Within N12, Al₂AuAgS₄ (No. 82) is found to have a volume of the conventional unit cell of 327.0 Å³ and a number of atoms in the cell of 16.
Within GFN1-xTB (tight binding), hexagonal diamond Sn (P63/mmc) is found to have a unit-cell volume (4 atoms) of 138.1 Å³.
Within DFT-r2SCAN, AuHf8Ti15O48 (Cm) is found to have a volume of the unit cell (Z = 2) of 1663 Å³ and a volume per atom of 11.55 Å³.
Zr₆CoN₄ (No. 63) was studied in DFT-r2SCAN, where its unit cell volume (Z = 4) equals 612.0 Å³.
Within DFT-HSE06, GaLiSiO₄ (No. 82) is found to have a unit cell volume of 167.0 Å³ and a number of formula units Z of 2.
Ta₂Ca₄O₉ (No. 176) was studied in DFT-HSE06, where its volume of the conventional unit cell equals 418.0 Å³, its number of formula units Z equals 2 and its volume per atom equals 13.93 Å³.
NbTaCu₆Te₈ (No. 111) was studied in DFT-PBEsol, where its unit cell volume (16 atoms) equals 402.2 Å³ and its volume per atom equals 25.14 Å³.
Within SevenNet-l3i5 (machine-learned potential), Ni₃P₂ (No. 115) is found to have a volume of the conventional unit cell (5 atoms) of 61.33 Å³.
ZnCdSSe (No. 160) was studied in Stillinger-Weber (force field), where its cell volume (hexagonal axes) equals 283.2 Å³ and its number of formula units Z equals 3.
InCu₃O₆ (No. 65) was studied in DFT-r2SCAN (remark: doubtful), where its unit-cell volume equals 209.6 Å³, its number of formula units Z equals 2 and its volume per atom equals 10.48 Å³.
AgCa₂LiI₆ (No. 146) was studied in DFT-PBEsol, where its unit cell volume (hexagonal axes, 30 atoms) equals 1031 Å³.
CuPd₃SrB (No. 191) was studied in DFT-r2SCAN, where its unit-cell volume (Z = 2) equals 192.7 Å³.